Tb3NS3 [Pnma] by r²SCAN+D4 (remark: 4f moments left out) → total magnetic moment per formula unit 0.00 μB
BBe3W2 [#194] by DFT-PBE → total spin moment 0.00 μB/formula unit
BaHf4S8 [#166] by DFT-r2SCAN → net magnetic moment per f.u. 0.00 Bohr magnetons
As2MgV [#194] by revPBE (remark: another spin order may be lower) → magnetic moment per formula unit 0.83 μB
K2HgCd2Te4 [Ibam] by DFT-r2SCAN → magnetic moment per formula unit 0.00 μB
TeO2 (tellurium dioxide) [#19] by rev-vdW-DF2 → total spin moment per formula unit 0.00 μB
MnO6SSr [#62] by r²SCAN+U → net magnetic moment per f.u. 0.00 Bohr magnetons
CoFeNi [#25] by DFT-PBEsol (remark: another spin order may be lower) → magnetic moment 4.88 μB per formula unit
Ca10FSn6 [#121] by DFT-r2SCAN → total magnetic moment 0.00 μB/formula unit
BiIr4Sb3Sc3Zr [#215] by DFT-r2SCAN → total magnetic moment 0.00 μB/formula unit
IrMnPdTi [#131] by MS1 (remark: another spin order may be lower) → net magnetic moment per f.u. 3.84 Bohr magnetons
Cr2Fe2Li3O8 [#12] by r²SCAN+U (remark: the magnetic order is undecided) → total magnetic moment per formula unit 0.00 μB
CoF5Rb2 [#47] by r²SCAN+U → net magnetic moment 0.00 μB/formula unit
Ba3O8Ti3 [#12] by DFT-HSE06 → total spin moment per formula unit 0.00 μB
Mg2RuY2 [#139] by r²SCAN+rVV10 → net moment per formula unit 0.00 μB
Pd2Ti [#139] by DFT-r2SCAN → magnetic moment 0.00 μB/formula unit